CsCd5Cl11 [C2/m] | r²SCAN+rVV10 shifted to the HSE06 gap | onset of direct absorption at 1 per μm 4.90 eV | theoretical onset above band gap 0.45 eV | onset of direct absorption at 10 per μm 5.59 eV | direct absorption at 589 nm 0.00 per μm | efficiency of an ideal solar cell 0.5 μm thick by direct absorption 0.0 %
Li₂SrNb₂O₇ [I4/mmm, #139] | r²SCAN shifted to the HSE06 gap | onset of direct absorption at 1 per μm 4.17 eV | theoretical onset above band gap 1.20 eV | onset of direct absorption at 10 per μm 4.29 eV | direct absorption at 589 nm 0.00 per μm | efficiency of an ideal solar cell 0.5 μm thick by direct absorption 0.2 %
Rb₂K₃Br₅ [C2/m, #12] | r²SCAN+rVV10 shifted to the HSE06 gap | onset of direct absorption at 1 per μm 5.34 eV | theoretical onset above band gap 0.10 eV | onset of direct absorption at 10 per μm 6.12 eV | direct absorption at 589 nm 0.00 per μm | efficiency of an ideal solar cell 0.5 μm thick by direct absorption 0.0 %
CaBi₂O(PO₄)₂ [Pnma, #62] | r²SCAN shifted to the HSE06 gap | onset of direct absorption at 1 per μm 4.00 eV | theoretical onset above band gap 0.12 eV | onset of direct absorption at 10 per μm 4.65 eV | direct absorption at 589 nm 0.00 per μm | efficiency of an ideal solar cell 0.5 μm thick by direct absorption 0.0 %
LaCrMoO₆ [P-31c, #163] | r²SCAN+U shifted to the HSE06 gap | onset of direct absorption at 1 per μm 2.96 eV | theoretical onset above band gap 0.28 eV | onset of direct absorption at 10 per μm 3.04 eV | direct absorption at 589 nm 0.00 per μm | efficiency of an ideal solar cell 0.5 μm thick by direct absorption 4.7 %
Cs₂Ag₂ZrSe₂S₂ [C2, #5] | r²SCAN+rVV10 shifted to the HSE06 gap | onset of direct absorption at 1 per μm 3.39 eV | theoretical onset above band gap 0.50 eV | onset of direct absorption at 10 per μm 3.61 eV | direct absorption at 589 nm 0.00 per μm | efficiency of an ideal solar cell 0.5 μm thick by direct absorption 1.5 %
Rb₂NpF₈ [I4/mmm, #139] | r²SCAN shifted to the HSE06 gap | onset of direct absorption at 1 per μm 4.90 eV | theoretical onset above band gap 1.64 eV | onset of direct absorption at 10 per μm 4.96 eV | direct absorption at 589 nm 0.00 per μm | efficiency of an ideal solar cell 0.5 μm thick by direct absorption 0.1 %
Na₃Sr₂RuO₆ [C2/m, #12] | r²SCAN shifted to the HSE06 gap | onset of direct absorption at 1 per μm 3.18 eV | theoretical onset above band gap 0.13 eV | onset of direct absorption at 10 per μm 3.23 eV | direct absorption at 589 nm 0.00 per μm | efficiency of an ideal solar cell 0.5 μm thick by direct absorption 1.8 %
Li₃FeH₇ [Cm, #8] | r²SCAN shifted to the HSE06 gap | onset of direct absorption at 1 per μm 4.66 eV | theoretical onset above band gap 0.25 eV | onset of direct absorption at 10 per μm 4.86 eV | direct absorption at 589 nm 0.00 per μm | efficiency of an ideal solar cell 0.5 μm thick by direct absorption 0.0 %
C13H13N3O2 [P21] | r²SCAN+rVV10 shifted to the HSE06 gap | onset of direct absorption at 1 per μm 4.94 eV | theoretical onset above band gap 0.18 eV | onset of direct absorption at 10 per μm 5.18 eV | direct absorption at 589 nm 0.00 per μm | efficiency of an ideal solar cell 0.5 μm thick by direct absorption 0.0 %
brannerite-type cadmium metavanadate [C2/m, #12] | r²SCAN shifted to the HSE06 gap | onset of direct absorption at 1 per μm 3.77 eV | theoretical onset above band gap 0.08 eV | onset of direct absorption at 10 per μm 4.21 eV | direct absorption at 589 nm 0.00 per μm | efficiency of an ideal solar cell 0.5 μm thick by direct absorption 0.3 %
C₅H₃N₃ [P2₁2₁2₁, #19] | r²SCAN+rVV10 shifted to the HSE06 gap | onset of direct absorption at 1 per μm 4.79 eV | theoretical onset above band gap 0.06 eV | onset of direct absorption at 10 per μm 4.97 eV | direct absorption at 589 nm 0.00 per μm | efficiency of an ideal solar cell 0.5 μm thick by direct absorption 0.0 %